Simulation summary

formula	theory	remark	result
hexagonal AlB2 (0001)/spinel ZnRh2O4 (111)	r²SCAN+rVV10	this method failed a lab check: work of separation	interfacial work of separation 3.53 J/m²
orthorhombic NiGe (001)/hexagonal BN (0001)	r²SCAN+rVV10	this method failed a lab check: work of separation	interfacial work of separation 0.347 J/m²
hexagonal ZnO (10-10)/hexagonal AlN (10-10)	r²SCAN+rVV10	-	interfacial work of separation 4.36 J/m²; shortest nearest-neighbour distance across the interface 1.82 Å; interface dipole -0.0911 eV
pyrite-type PdAs2 (110)/hexagonal MnBi (10-10)	r²SCAN+rVV10	-	interfacial work of separation 1.46 J/m²; shortest nearest-neighbour distance across the interface 2.55 Å; Φ(PdAs2) − Φ(MnBi) 0.42 eV
hexagonal YCu5 (0001)/α-Mg3Sb2 (10-11)	r²SCAN+rVV10	this method failed a lab check: work of separation	interfacial work of separation 1.65 J/m²
P4/mmm SrNb4O6(001) on Fm-3m TaN(100)	r²SCAN+rVV10	-	interfacial work of separation 1.26 J/m²; shortest nearest-neighbour distance across the interface 2.37 Å; Φ(SrNb4O6) − Φ(TaN) -0.183 eV
trigonal PtSe2 (0001)/hexagonal NbSi2 (0001)	r²SCAN+rVV10	-	interfacial work of separation 1.10 J/m²; shortest nearest-neighbour distance across the interface 2.48 Å; Φ(PtSe2) − Φ(NbSi2) 0.870 eV
Fm-3m Cu(100) on P-4m2 Ga2AsP(001) [zincblende (100)], fit 4	r²SCAN+rVV10	this method failed a lab check: work of separation	interfacial work of separation 1.80 J/m²
SiC (111)B [F-43m]/hexagonal Sc2O2S (0001)	r²SCAN+rVV10	-	interfacial work of separation 1.29 J/m²; shortest nearest-neighbour distance across the interface 1.70 Å; interface dipole 1.68 eV
R-3 La4Ti3O12(0001) on R-3 Te4O9(0001)	r²SCAN+rVV10	-	interfacial work of separation 0.931 J/m²; shortest nearest-neighbour distance across the interface 2.65 Å; interface dipole -0.919 eV
cubic MgS (100)/cubic ZrO2 (110), lattice match 2	r²SCAN+rVV10	-	interfacial work of separation 0.995 J/m²; shortest nearest-neighbour distance across the interface 1.97 Å; interface dipole 1.03 eV
Fe(110) on YVO4(100) (zircon structure)	r²SCAN+rVV10	this method failed a lab check: a work of adhesion's change between two substrates	interfacial work of separation 1.35 J/m²; interfacial work of adhesion (bounded above by 2γ of the metal) 1.35 J/m²; equilibrium contact angle 122 degrees